First-principles data

[r²SCAN with HSE06 band edges] ZnSe2O5 (Pbcn), O vacancy, site 8d at 0.2 0.21 0.16 (remark: further charges may be stable): free-to-bound emission linewidth at 300 K (electron capture in charge state +1) = 0.57 eV
[r²SCAN with HSE06 band edges] BaNb2O4 (Pbcm), O vacancy, site 4d at 0.48 0.65 0.25: free-to-bound emission linewidth at 300 K (hole capture in charge state -1) = 0.26 eV
[r²SCAN with HSE06 band edges] burpalite (ZrCaNa₂Si₂O₇F₂), O vacancy (V_O), reduced coordinates (0.13, 0.52, 0.23), position 4e (remark: further charges may be stable): free-to-bound emission linewidth at 300 K (electron capture in charge state +1) = 0.84 eV
[r²SCAN with HSE06 band edges] rhombohedral BiBa₂SbO₆ (R3̄), substitutional Pb impurity at the Bi site (Pb_Bi): free-to-bound emission linewidth at 300 K (electron capture in charge state 0) = 0.53 eV
[r²SCAN with HSE06 band edges] 4H-AlN, substitutional Be impurity at the Al site (Be_Al), 2b site (1/3, 2/3, 0.25) (remark: further charges may be stable): free-to-bound emission linewidth at 300 K (electron capture in charge state 0) = 0.70 eV
[r²SCAN with HSE06 band edges] monoclinic CaGeSiO₅ (C2/c), Si vacancy (V_Si) (remark: further charges may be stable): free-to-bound emission linewidth at 300 K (hole capture in charge state -3) = 0.71 eV
[HSE] monoclinic ZrO₂, Ti at an interstitial site (Tiᵢ): free-to-bound emission linewidth at 300 K (electron capture in charge state +4) = 0.74 eV
[r²SCAN with HSE06 band edges] marcasite-type FeSe₂, substitutional P impurity at the Se site (P_Se) (remark: further charges may be stable): free-to-bound emission linewidth at 300 K (electron capture in charge state 0) = 0.31 eV
[r²SCAN with HSE06 band edges] cubic YLa₃O₆ (Ia3̄), substitutional Mg impurity at the Y site (Mg_Y) (remark: further charges may be stable): free-to-bound emission linewidth at 300 K (electron capture in charge state 0) = 0.70 eV
[r²SCAN+rVV10 with HSE06 band edges] monoclinic Zn₂CdTe₃ (Cc), Te self-interstitial (Teᵢ): free-to-bound emission linewidth at 300 K (electron capture in charge state +1) = 0.24 eV
[r²SCAN with HSE06 band edges] Ge3SiO8 (P3221), Sb on Ge's site, site 3a at 0.27 0 2/3: free-to-bound emission linewidth at 300 K (hole capture in charge state 0) = 0.83 eV
[r²SCAN with HSE06 band edges] orthorhombic CuYS₂ (Pnma), substitutional Zr impurity at the Y site (Zr_Y): free-to-bound emission linewidth at 300 K (hole capture in charge state 0) = 0.29 eV
[r²SCAN with HSE06 band edges] orthorhombic ScY₃O₆ (Cmc2₁), Sc self-interstitial (Scᵢ) (remark: further charges may be stable): free-to-bound emission linewidth at 300 K (hole capture in charge state +2) = 0.62 eV
[r²SCAN with HSE06 band edges] triclinic BaSi₇P₁₀ (P1), Si vacancy (V_Si), Wyckoff position 1a (0.49, 0.64, 0.52) (remark: further charges may be stable): free-to-bound emission linewidth at 300 K (hole capture in charge state -2) = 0.26 eV
[r²SCAN with HSE06 band edges] X1-La₂SiO₅, O vacancy (V_O), reduced coordinates (0.11, 0.13, 0.95), position 4e (remark: further charges may be stable): free-to-bound emission linewidth at 300 K (hole capture in charge state +1) = 0.59 eV
[r²SCAN+rVV10 with HSE06 band edges] ZnIn2TeSe3 (P1), Zn vacancy: free-to-bound emission linewidth at 300 K (electron capture in charge state -1) = 0.29 eV
[r²SCAN with HSE06 band edges] CaMgB14 (Imma), Mg vacancy: free-to-bound emission linewidth at 300 K (electron capture in charge state 0) = 0.41 eV
[r²SCAN with HSE06 band edges] orthorhombic Zr₂WO₁₂P₂, Zr self-interstitial (Zrᵢ) (remark: further charges may be stable): free-to-bound emission linewidth at 300 K (hole capture in charge state +3) = 0.71 eV
[r²SCAN+rVV10 with HSE06 band edges] monoclinic PtI₃ (C2/c), I vacancy (V_I), at (0.13, 0.43, 0.14), Wyckoff 8f: free-to-bound emission linewidth at 300 K (hole capture in charge state -1) = 0.29 eV
[HSE] Ca2GeO4 (Pnma), N on O's site, site 4c at 0.41 0.25 0.26: free-to-bound emission linewidth at 300 K (hole capture in charge state -1) = 0.66 eV
[r²SCAN with HSE06 band edges] orthorhombic Au₂O₃ (Fdd2), substitutional N impurity at the O site (N_O), at (0.02, 0.33, 0.13) on the 16b Wyckoff position: free-to-bound emission linewidth at 300 K (hole capture in charge state -1) = 0.34 eV
[r²SCAN with HSE06 band edges] OsSbSe (P21/c), F on Se's site: free-to-bound emission linewidth at 300 K (electron capture in charge state 0) = 0.27 eV
[r²SCAN with HSE06 band edges] Ba3Sn2O7 (I4/mmm), N on O's site, site 8g at 0 0.5 0.1: free-to-bound emission linewidth at 300 K (hole capture in charge state -1) = 0.56 eV
[r²SCAN with HSE06 band edges] orthorhombic CaGe₂O₅ (Pbam), O vacancy (V_O), 4f position, fractional coordinates 0, 0.5, 0.29 (remark: further charges may be stable): free-to-bound emission linewidth at 300 K (hole capture in charge state 0) = 0.75 eV